Simulation summary

At the DFT-PBEsol level, tin bismuth sulfide (SnBi₄S₇) (space group Cm) (-1.5% uniaxial strain parallel to [100]) shows a mean atomic volume of 25 Å³ per atom.

At the DFT-r2SCAN level, barium ruthenium tantalum oxide (Ba₃Ru₂TaO₉) (space group P6₃/mmc) shows a ρλ along the worst axis of 138 ×10⁻¹⁶ Ω m² and a degree of transport spin polarisation of -96 %.